{"compound": "ordered Mg0.5Zn0.5Sc", "space_group": "Fm-3m", "method": "MS-PBEl", "conventional cell volume [Å³]": 336.1, "number of atoms in the cell": 16, "volume per atom [Å³]": 21.01}
{"compound": "hexagonal MnCoGe", "space_group": "P63/mmc", "method": "HISS", "conventional cell volume (6 atoms) [Å³]": 80.32}
{"compound": "PaNpO4", "space_group": "R-3m", "method": "r²SCAN+U", "conventional cell volume (hexagonal axes, Z = 3) [Å³]": 248.8}
{"compound": "Ir8Nb3Ti", "space_group": "P-4m2", "method": "GGA-PBE", "conventional cell volume [Å³]": 194.1, "number of formula units Z": 1, "volume per atom [Å³]": 16.17}
{"compound": "Ga2AlYN4", "space_group": "R3m", "method": "PET-MAD-S 1.6 (machine-learned potential)", "conventional cell volume (hexagonal axes) [Å³]": 248.6, "number of formula units Z": 3}
{"compound": "Bi2Sn6AuCu", "space_group": "C2", "method": "MACE-MPA-0 (machine-learned potential)", "conventional cell volume [Å³]": 531.8, "number of atoms in the cell": 20, "volume per atom [Å³]": 26.59}
{"compound": "MnNi4H3", "space_group": "Cm", "method": "r²SCAN", "conventional cell volume [Å³]": 123.7, "number of atoms in the cell": 16}
{"compound": "MoVCoO6", "space_group": "P-421m", "method": "r²SCAN", "conventional cell volume (Z = 2) [Å³]": 186.3}